Simulation summary

CrVO2Cl2 in Pmm2 by r²SCAN+U+rVV10 -> in-plane hole mass 4.2 m₀, m*_DOS,h 9.8 m₀, valence-band effective DOS at 300 K 7.7e+20 cm⁻³, VB1–VB2 splitting in the spin channel of the VBM 0.00 eV, splitting between the highest spin-up and highest spin-down valence states 0.05 eV
InTiSn2Cl8 in P-1 by r²SCAN+U+rVV10 -> in-plane hole mass 4.3 m₀, m*_DOS,h 2.6 m₀, valence-band effective DOS at 300 K 1e+20 cm⁻³, VB1–VB2 splitting in the spin channel of the VBM 0.16 eV, splitting between the highest spin-up and highest spin-down valence states 0.22 eV